Computed values

Task: estimate the r²SCAN result for Mg3Sn5 in Cmmm.
Answer: energy above hull 151 meV/atom, cohesive energy 2.67 eV/atom, states at Fermi level 0.42 per eV per atom, unenhanced Sommerfeld coefficient 7.84 mJ/(mol K²), density 5.62 g/cm³ and formation energy with spin-orbit coupling 0.006 eV/atom

Task: estimate the r²SCAN result for LaThNi2 in P21/m.
Answer: energy above hull 0.0 meV/atom, cohesive energy 5.14 eV/atom, states at Fermi level 0.75 per eV per atom, unenhanced Sommerfeld coefficient 7.12 mJ/(mol K²), density 9.13 g/cm³ and formation energy with spin-orbit coupling -0.364 eV/atom

Q: What does r²SCAN give for Ag3Bi3InS8 in R-3m?
A: The energy above hull is 33 meV/atom, the cohesive energy is 3.13 eV/atom, the states at Fermi level is 0.28 per eV per atom, the unenhanced Sommerfeld coefficient is 9.9 mJ/(mol K²), the density is 6.45 g/cm³ and the formation energy with spin-orbit coupling is -0.303 eV/atom.

Q: What does r²SCAN give for Nb3V8Ru in R3m?
A: The energy above hull is 91 meV/atom, the cohesive energy is 5.31 eV/atom, the states at Fermi level is 0.56 per eV per atom, the unenhanced Sommerfeld coefficient is 16.0 mJ/(mol K²) and the density is 7.43 g/cm³.

Q: What does r2SCAN+rVV10 give for BaSrPtSi in R3m?
A: The energy above hull is 88 meV/atom, the cohesive energy is 4.52 eV/atom, the states at Fermi level is 0.91 per eV per atom, the unenhanced Sommerfeld coefficient is 8.60 mJ/(mol K²), the density is 5.46 g/cm³ and the formation energy with spin-orbit coupling is -0.731 eV/atom.

Q: What does r2SCAN+rVV10 give for NiPdAu2Bi6 in P21/c?
A: The energy above hull is 52 meV/atom, the cohesive energy is 3.25 eV/atom, the states at Fermi level is 0.46 per eV per atom, the unenhanced Sommerfeld coefficient is 10.9 mJ/(mol K²), the density is 12.25 g/cm³ and the formation energy with spin-orbit coupling is 0.031 eV/atom.

Q: What does r²SCAN give for Ba2BiIrO6 in Fm-3m?
A: The energy above hull is 26 meV/atom, the cohesive energy is 4.95 eV/atom, the states at Fermi level is 0.41 per eV per atom, the unenhanced Sommerfeld coefficient is 9.8 mJ/(mol K²), the density is 8.35 g/cm³ and the formation energy with spin-orbit coupling is -1.868 eV/atom.

Task: estimate the r²SCAN result for Mn5Pd6Al in Immm.
Answer: energy above hull 25 meV/atom, cohesive energy 4.28 eV/atom, states at Fermi level 0.38 per eV per atom, unenhanced Sommerfeld coefficient 10.8 mJ/(mol K²) and density 8.86 g/cm³

Task: estimate the r2SCAN+rVV10 result for Ba2SrUAs4 in P2/m.
Answer: energy above hull 112 meV/atom, cohesive energy 4.26 eV/atom, states at Fermi level 0.26 per eV per atom, unenhanced Sommerfeld coefficient 4.96 mJ/(mol K²), density 5.99 g/cm³ and formation energy with spin-orbit coupling -1.204 eV/atom

Task: estimate the r²SCAN result for Sr3Al2Si4 in C2/m.
Answer: energy above hull 22 meV/atom, cohesive energy 3.90 eV/atom, states at Fermi level 0.36 per eV per atom, unenhanced Sommerfeld coefficient 7.65 mJ/(mol K²) and density 3.29 g/cm³

Task: estimate the r²SCAN result for IrPdB in P21/m.
Answer: energy above hull 29 meV/atom, cohesive energy 6.08 eV/atom, states at Fermi level 0.32 per eV per atom, unenhanced Sommerfeld coefficient 2.25 mJ/(mol K²), density 13.66 g/cm³ and formation energy with spin-orbit coupling -0.264 eV/atom

Task: estimate the r²SCAN result for SrNi4Ga8 in I4/mmm.
Answer: energy above hull 114 meV/atom, cohesive energy 3.67 eV/atom, states at Fermi level 0.33 per eV per atom, unenhanced Sommerfeld coefficient 10.0 mJ/(mol K²) and density 7.68 g/cm³